First-principles data

Compound & Theory & Remark & Interfacial distance [angstrom] \\
\hline
Na(110) on Hf-ended SrHfO3(101) (orthorhombic perovskite structure) & r²SCAN+rVV10 & - & 2.00 \\
rock salt-structured KCl(110) covered by RuAl(110) & r²SCAN+rVV10 & - & 2.72 \\
lithium niobate-structured LiNbO$_{3}$(11$\bar{2}$0) covered by Sb(0001) & r²SCAN+rVV10 & - & 2.54 \\
TiSi$_{2}$(111) (C54 type) covered by Pt(001) & r²SCAN+rVV10 & - & 0.80 \\
AgMg(110) on HfO2(101) (tetragonal zirconia structure) & r²SCAN+rVV10 & - & 2.05 \\
thortveitite-structured Y$_{2}$Si$_{2}$O$_{7}$(111) covered by Ca(111) & r²SCAN+rVV10 & - & 0.96 \\
cubic perovskite-structured KMgF$_{3}$(110) covered by Zr(0001) & r²SCAN+rVV10 & - & 2.36 \\
rhombohedral oxyfluoride-structured YOF(0001) covered by NiAl(110) & r²SCAN+rVV10 & - & 2.07 \\
paratellurite-structured TeO$_{2}$(101) covered by Mo(110) & r²SCAN+rVV10 & the interface didn't stay intact & 1.10 \\
matlockite-structured LaOCl(001) covered by Sr(001) & r²SCAN+rVV10 & - & 2.80 \\
C49-structured ZrSi$_{2}$(001) covered by Ta(110) & r²SCAN+rVV10 & - & 2.15 \\
In$_{2}$O$_{3}$(11$\bar{2}$0) (corundum type) covered by Ni(111) & r²SCAN+rVV10 & - & 1.38 \\